Simulation summary

Li₂Mn₄N₃ (P2₁/c) by r²SCAN => unit cell volume 194.4 Å³, number of atoms in the cell 18
ZnMn₄O₅ (P6₃mc) by r²SCAN+U => conventional cell volume (20 atoms) 260.0 Å³
Ba₂AlTaO₆ (P4/mmm) by AM05 => cell volume (10 atoms) 127.9 Å³
orthorhombic Cr₂B by PBEsol => unit cell volume (48 atoms) 438.2 Å³, volume per atom 9.130 Å³
YAuInGa4 (P4/mmm) by SevenNet-0 (machine-learned potential) => unit cell volume (7 atoms) 144.6 Å³
Au₂Al₃Sn (R-3m) by r²SCAN => unit cell volume (hexagonal axes, 36 atoms) 716.0 Å³
NaScIn₂Cl₆ (R3) by r²SCAN => cell volume V (hexagonal axes) 822.0 Å³, number of formula units Z 3
BaPtIn₃ (P4/nmm) by r²SCAN => cell volume V (Z = 2) 269.9 Å³
CaGdTi₂O₆ (Pmn2₁) by r²SCAN => unit cell volume 228.0 Å³, number of formula units Z 2
Sc₃Sb₂ (R-3m) by HSE06 => cell volume (hexagonal axes) 772.2 Å³, number of atoms in the cell 30
ScTiFe₄ (F-43m) by r²SCAN (remark: doubtful) => volume of the unit cell 335.4 Å³, number of atoms in the cell 24
α-NbO2 (I41/a) by PET-OMat-S (machine-learned potential) => cell volume (Z = 32) 1178 Å³
Tl2BaF4 (I4/mmm) by r²SCAN => unit cell volume 303.2 Å³, number of atoms in the cell 14, volume per atom 21.66 Å³
In2ScAlO6 (C2/m) by WC => conventional cell volume (20 atoms) 222.0 Å³
ThSbF (I4₁md) by r²SCAN+rVV10 => unit cell volume 274.3 Å³, number of formula units Z 4
Sr₄Pd₄Sb₃As (Imm2) by HSE06 => cell volume 637.9 Å³, number of atoms in the cell 24